Task: estimate the HISS result for AgAu3Sn intermetallic [C2/c].
Answer: electronic density of states near the Fermi level (within about 0.2 eV) 0.212 states/eV per atom

Task: estimate the vdW-DF2 result for Ba2ZnSbO6 [Fm-3m] (at the lattice parameters of Ba2MgSbO6).
Answer: electronic density of states near the Fermi level (within about 0.2 eV) 0.962 states/eV per atom

Q: What does TPSS give for the tantalum tungsten silicide Ta2WSi6 [C222]?
A: The electronic density of states near the Fermi level (within about 0.2 eV) is 0.283 states/eV per atom.

Q: What does GGA-PBEsol give for the calcium rhenium antimonide CaReSb2 [P4/nmm]?
A: The electronic density of states near the Fermi level (within about 0.2 eV) is 0.666 states/eV per atom.

Task: estimate the GGA-PBEsol result for Ag4AuSn intermetallic [C2] (-2.4% uniaxial strain parallel to [001]).
Answer: electronic density of states near the Fermi level (within about 0.2 eV) 0.267 states/eV per atom and uniaxial stress σ (positive in tension) -2.258 GPa

Task: estimate the HISS result for Ba2CaLaSb2 [P-4m2] (on the lattice of Ba2CaScSb2) (remark: doubtful: the average over energy may be far from the value at the Fermi level itself, and can even change the other way).
Answer: electronic density of states near the Fermi level (within about 0.2 eV) 1.136 states/eV per atom

Task: estimate the DFT-LDA result for the platinum boride Pt2B [P6_3/mmc].
Answer: electronic density of states near the Fermi level (within about 0.2 eV) 0.573 states/eV per atom

Q: What does HSE06 hybrid DFT give for Ba2Pd6GeAs [R-3m]?
A: The electronic density of states near the Fermi level (within about 0.2 eV) is 0.376 states/eV per atom, the Voigt–Reuss–Hill shear modulus is 23.56 GPa, the Young's modulus E in the Hill approximation is 64.82 GPa, the elastic modulus C11 is 130.3 GPa, the elastic modulus C12 is 67.77 GPa and the elastic modulus C13 is 68.09 GPa.